First-principles data

Task: estimate the r2SCAN+rVV10 result for neutral V_Te in ordered Bi2Te1.5Se1.5 (space group R3m).
Answer: change of the net moment by a vacancy 0.00 μB

Q: What does r2SCAN+rVV10 give for neutral V_Ge in Ge4Sn2Te7 (space group R-3m)?
A: The change of the net moment by a vacancy is 0.00 μB.

Task: estimate the r2SCAN meta-GGA result for neutral V_Mo in scheelite-type BaMoO4 (space group I41/a).
Answer: change of the net moment by a vacancy 0.00 μB

Q: What does r2SCAN meta-GGA give for neutral V_O in IrO6Pb2 (space group Pbcn)?
A: The change of the net moment by a vacancy is 0.53 μB.

Q: What does r2SCAN meta-GGA give for neutral V_N in As2MgN2Th2Zn (space group P-4m2)?
A: The change of the net moment by a vacancy is 0.00 μB.

Task: estimate the r2SCAN meta-GGA result for neutral V_O in As2BaCo2O8 (space group R-3).
Answer: change of the net moment by a vacancy 0.00 μB

Task: estimate the r2SCAN meta-GGA result for neutral V_Al in AlSiTe (space group R-3m).
Answer: change of the net moment by a vacancy 0.00 μB

Q: What does DFT (PBEsol) give for neutral V_In in DyInPt2 (space group P63/mmc) (remark: 4f moments left out)?
A: The change of the net moment by a vacancy is 0.00 μB.

Q: What does DFT (PBEsol) give for neutral Vac_O in Mg3O8V2 (space group Cmce)?
A: The change of the net moment by a vacancy is 0.00 μB.

Q: What does r2SCAN meta-GGA give for neutral V_O in BiO4Sc (space group P2/c)?
A: The change of the net moment by a vacancy is 0.00 μB.

Q: What does r2SCAN meta-GGA give for neutral V_O in orthorhombic GaLaO3 (space group Pnma)?
A: The change of the net moment by a vacancy is 0.00 μB.

Task: estimate the r2SCAN+rVV10 result for neutral V_Zn in BeO2Zn (space group Pna21).
Answer: change of the net moment by a vacancy 2 μB

Task: estimate the r2SCAN meta-GGA result for neutral V_C in C3Hf2Nb (space group P-3m1).
Answer: change of the net moment by a vacancy 0.00 μB

Q: What does r2SCAN meta-GGA give for neutral V_N in Li6N6ThZr2 (space group P-31m)?
A: The change of the net moment by a vacancy is 1 μB.

Q: What does r2SCAN meta-GGA give for a neutral Zn vacancy in Ir3Zn8 (space group C2/m)?
A: The change of the net moment by a vacancy is 0.00 μB.

Task: estimate the r2SCAN meta-GGA result for a neutral O vacancy in Al3RuO6 (space group R3).
Answer: change of the net moment by a vacancy 0.00 μB